Calculated properties

crystal, symmetry, functional, remark, result
Fe12PdPt3, Im-3m, PBEsol, -, unit cell volume (Z = 2) 396.2 Å³
KLa2Cu2As3, R-3m, r2SCAN, -, "unit cell volume (hexagonal axes, Z = 3) 595.4 Å³"
AlInN2, P4/mmm, vdW-DF3-opt2, -, unit cell volume 43.40 Å³; number of formula units Z 1; volume per atom 10.85 Å³
In2S3, Fddd, r2SCAN, -, conventional cell volume 1846 Å³; number of atoms in the cell 80; volume per atom 23.07 Å³
trigonal NaMnWCl6, "P312, trigonal", r2SCAN+U, -, unit-cell volume (9 atoms) 221.0 Å³
orthorhombic La3ScGe2, "Immm, orthorhombic", r2SCAN, -, unit cell volume (12 atoms) 341.2 Å³
rhombohedral Pd2CuSn4, "R-3m, rhombohedral", HISS, -, "cell volume V (hexagonal axes, Z = 3) 431.7 Å³"
trigonal Ti6NO2, "P-31m, trigonal", r2SCAN+D3(BJ), -, unit cell volume 107.3 Å³; number of formula units Z 1
cubic TiV4Mo, "F-43m, cubic", r2SCAN, -, unit-cell volume (Z = 4) 344.4 Å³
monoclinic RhTeI, "P2_1/m, monoclinic", r2SCAN+D4, -, volume of the unit cell 169.0 Å³; number of atoms in the cell 6
AgBC4N4, P-43m, WC, -, unit-cell volume 185.7 Å³; number of atoms in the cell 10
orthorhombic ordered Sn0.4Ge0.3Si0.3, "Imm2, orthorhombic", MACE-MPA-0 (machine-learned potential), -, unit cell volume (20 atoms) 535.1 Å³; volume per atom 26.76 Å³
rhombohedral Mg4Rh3Cu, "R-3m, rhombohedral", PBEsol, -, conventional cell volume (hexagonal axes) 350.8 Å³; number of formula units Z 3
orthorhombic SnIn2Se2Te2, "Imm2, orthorhombic", r2SCAN, -, unit-cell volume 410.3 Å³; number of atoms in the cell 14; volume per atom 29.31 Å³
rhombohedral KSbTe2, "R-3m, rhombohedral", PBEsol, -, "unit cell volume (hexagonal axes, Z = 3) 415.9 Å³"
KCuS, P-6m2, SG4, -, unit cell volume (3 atoms) 63.41 Å³
rhombohedral Na2MgC2O6, "R-3m, rhombohedral", r2SCAN, -, "unit cell volume (hexagonal axes, Z = 3) 346.3 Å³; volume per atom 10.50 Å³"
rhombohedral RbAlBiH, "R3m, rhombohedral", r2SCAN, -, "cell volume V (hexagonal axes, 12 atoms) 349.0 Å³; volume per atom 29.08 Å³"
CoNiCuGa2, P3m1, HSE12s+SOC, doubtful: the cell isn't fully relaxed, volume of the conventional unit cell 70.03 Å³; number of formula units Z 1
hexagonal Cs2KAs, "P6_3/mmc, hexagonal", r2SCAN+rVV10, -, cell volume (8 atoms) 342.6 Å³; volume per atom 42.83 Å³
DyWB4, Pbam, HSE06, -, unit cell volume 251.5 Å³; number of atoms in the cell 24
hexagonal Pd2As, -, r2SCAN, -, unit cell volume 140.7 Å³; number of atoms in the cell 9; volume per atom 15.63 Å³
monoclinic Ba3Zn2Sn4, "C2/m, monoclinic", SevenNet-l3i5 (machine-learned potential), -, volume of the unit cell (Z = 2) 604.7 Å³; volume per atom 33.59 Å³
cubic Sc4BiSb3, "Pm-3m, cubic", PBEsol, -, unit cell volume 199.5 Å³; number of formula units Z 1
hexagonal RbPbBi, "P6_3mc, hexagonal", r2SCAN, -, unit cell volume (Z = 2) 256.8 Å³
tetragonal SiSe2 (silicon(IV) selenide), "P-4m2, tetragonal", rVV10, -, cell volume V (Z = 1) 76.11 Å³
TaWMoN3, P3m1, PET-OMAD-S (machine-learned potential), -, volume of the unit cell (6 atoms) 61.32 Å³
monoclinic FePO4, P21/c, HSE06, -, conventional cell volume 337.0 Å³; number of formula units Z 4
InScN2, P3m1, SevenNet-0 (machine-learned potential), -, conventional cell volume 228.4 Å³; number of formula units Z 4; volume per atom 14.27 Å³
Ba3SrAu8Al4Sn4, I4mm, PBEsol, -, unit cell volume (40 atoms) 937.3 Å³
6H-perovskite Ba3ZnSb2O9, -, r2SCAN, -, cell volume (30 atoms) 432.6 Å³; volume per atom 14.42 Å³
Sc3Ag4Al2, C2/m, r2SCAN, -, cell volume V (18 atoms) 339.3 Å³